Calculated properties

Within r²SCAN, Mn3AgAu (I4mm) is found to have a total magnetic moment of 0.00 μB/formula unit.
Within r²SCAN, tetragonal Mg2VO4 (No. 141) is found to have a total magnetic moment of 1.00 μB/formula unit.
LuIr2 (Fd-3m) was studied in r²SCAN, where its total magnetic moment equals 0.00 μB/formula unit.
tetragonal BeGe2P2 (No. 141) was studied in r²SCAN+rVV10, where its total magnetic moment equals 0.00 μB/formula unit.
Within r²SCAN, hexagonal Gd2PdSi3 (No. 191) is found to have a total magnetic moment of 7.3 μB/formula unit.
Within HSE, orthorhombic Co2Ni2Cu3 (No. 44) (remark: another spin order may be lower) is found to have a total magnetic moment of 5.26 μB/formula unit.
Within GGA-PBE, Ti5Cr2Cu21 (P-3m1) (remark: another spin order may be lower) is found to have a total magnetic moment of 8.06 μB/formula unit.
orthorhombic BiBO3 (bismuth orthoborate) (No. 19) was studied in r²SCAN, where its total magnetic moment equals 0.00 μB/formula unit.
triclinic HgNbSe3 (No. 1) was studied in r²SCAN+rVV10, where its total magnetic moment equals 0.00 μB/formula unit.
orthorhombic Ba5Ta2W2O13 (No. 63) was studied in r²SCAN, where its total magnetic moment equals 0.00 μB/formula unit.
tetragonal MnCoSe2 (No. 115) was studied in LDA (remark: doubtful; other calculations of this phase find no net moment), where its total magnetic moment equals 1.03 μB/formula unit.
Within r²SCAN, monoclinic Hf2CuSi2 (No. 12) is found to have a total magnetic moment of 0.00 μB/formula unit.
monoclinic CuScHf3Ge4Se12 (No. 4) was studied in r²SCAN+D4, where its total magnetic moment equals 0.00 μB/formula unit.
Within r²SCAN, triclinic K3SrCaY3Mn4O16 (No. 2) (remark: the magnetic order is undecided) is found to have a total magnetic moment of 12.00 μB/formula unit.
tetragonal ThRuSi (No. 109) was studied in r²SCAN, where its total magnetic moment equals 0.00 μB/formula unit.
tetragonal Ca2MnO3Br (No. 129) was studied in r²SCAN+D3(BJ) (remark: not the ground state), where its total magnetic moment equals 4.00 μB/formula unit.
Within r²SCAN, orthorhombic Cd2ZnS3 (No. 36) is found to have a total magnetic moment of 0.00 μB/formula unit.
Within PBE+U, tetragonal Ba2FeTaO6 (barium iron tantalate) (No. 123) (remark: other calculations of this phase find no net moment) is found to have a total magnetic moment of 4.98 μB/formula unit.
cubic MnPt2Ga (No. 225) was studied in HSE (remark: another spin order may be lower), where its total magnetic moment equals 4.58 μB/formula unit.
Within r²SCAN, Na3GaAl2F12 (P1) is found to have a total magnetic moment of 0.00 μB/formula unit.
Within PBEsol+SOC, tetragonal ErCu2Si2 (No. 139) (remark: other calculations of this phase find no net moment) is found to have a total magnetic moment of 2.39 μB/formula unit.
orthorhombic K3PuO4 (No. 65) was studied in r²SCAN+U, where its total magnetic moment equals 0.00 μB/formula unit.
tetragonal Na2BaAs2 (No. 139) was studied in HSE, where its total magnetic moment equals 0.00 μB/formula unit.
tetragonal Co8Al (No. 139) was studied in r²SCAN, where its total magnetic moment equals 13.72 μB/formula unit.